Compound  Space group  Theory  Result
ErNi4B4  P42/n  DFT (PBE)  volume of the conventional unit cell (Z = 2) 187.4 Å³; volume per atom 10.41 Å³
LaGaSi  P-6m2  DFT (r2SCAN)  volume of the unit cell 67.47 Å³; number of atoms in the cell 3
CFe₂Ga  P6̄m2  DFT (r2SCAN)  unit cell volume 84.36 Å³; number of atoms in the cell 8
C₅V₂W₃  P6̄m2  r²SCAN+SOC  unit cell volume (Z = 1) 99.63 Å³
Pd4Ag5  C2/m  DFT (LDA)  volume of the unit cell (Z = 2) 272.7 Å³
GeO₄Ti  Cmmm  PET-OMAD-S (machine-learned potential)  volume of the unit cell 118.7 Å³; number of atoms in the cell 12
anatase-type O₂Zr  I4₁/amd  CHGNet 0.3.0 (machine-learned potential)  unit cell volume (Z = 4) 178.8 Å³
Pd₂Si₂TiZr  I4̄  DFT (PBEsol)  cell volume 427.3 Å³; number of atoms in the cell 24
BeGd₂Ir₂  Immm  DFT (r2SCAN)  cell volume V 190.8 Å³; number of atoms in the cell 10; volume per atom 19.08 Å³
Hf₂Mg₂O₇Sr  I4/mmm  DFT (r2SCAN)  volume of the unit cell 298.1 Å³; number of formula units Z 2
GeHfN₈Si₂Zn₄  P1  DFT (PBE)  unit cell volume 186.1 Å³; number of atoms in the cell 16
SrAl4  I4/mmm  DFT (r2SCAN)  volume of the conventional unit cell 221.9 Å³; number of formula units Z 2
C₂VW  Pmm2  TPSS  volume of the unit cell 39.47 Å³; number of atoms in the cell 4
Au₂Sc₂Zn₃  C2/m  r²SCAN+rVV10  unit-cell volume (14 atoms) 242.5 Å³
ordered Mg₀.₅Cd₀.₅Se  P4̄m2  MACE-MPA-0 (machine-learned potential)  unit cell volume (8 atoms) 229.2 Å³
PdNiSi  P3m1  SevenNet-l3i5 (machine-learned potential)  conventional cell volume (6 atoms) 79.23 Å³
Cd₃HgS₂Se₂  R3m  PET-OMat-S (machine-learned potential)  volume of the conventional unit cell (hexagonal axes) 676.4 Å³; number of formula units Z 3
PdPt2Zn8  Immm  DFT (r2SCAN)  unit cell volume (22 atoms) 320.3 Å³
AgAu₂  Pnma  DFT (PBEsol)  unit-cell volume (12 atoms) 202.3 Å³
Cu₂Zn₃  P3̄m1  DFT (r2SCAN)  unit cell volume 70.70 Å³; number of atoms in the cell 5
MnMoP  Pnma  DFT (r2SCAN)  unit cell volume (Z = 4) 152.5 Å³
Nowotny–Juza LiPZn  -  DFT (r2SCAN)  unit cell volume (12 atoms) 185.6 Å³
NaNb₃O₆  P6₃22  DFT (r2SCAN)  conventional cell volume (20 atoms) 271.4 Å³; volume per atom 13.57 Å³
Ac₃Cu₂CmO₈  P4mm  r²SCAN+U  unit cell volume (14 atoms) 211.8 Å³; volume per atom 15.13 Å³
O₁₂Se₃Y₂  R3̄c  DFT (r2SCAN)  unit cell volume (hexagonal axes) 1975 Å³; number of atoms in the cell 102
Ga₂PSe  P3̄m1  r²SCAN+rVV10  volume of the unit cell (Z = 2) 179.5 Å³
CaO₃W  R3̄c  MACE-MPA-0 (machine-learned potential)  unit cell volume (hexagonal axes) 381.2 Å³; number of formula units Z 6
AlNaO₁₆Ti₇  Pmm2  B3LYP  volume of the unit cell 344.0 Å³; number of atoms in the cell 25
BiKS₂  P3̄m1  DFT (PBEsol)  volume of the unit cell (Z = 1) 107.6 Å³
MgRh₂W  P4/mmm  DFT (r2SCAN)  unit cell volume 59.00 Å³; number of formula units Z 1; volume per atom 14.75 Å³
BCs₃O₃  P6₃/mmc  DFT (PBE)  cell volume (Z = 2) 353.5 Å³
HfPbS₂Sb₂  P4mm  DFT (r2SCAN)  unit-cell volume 147.4 Å³; number of atoms in the cell 6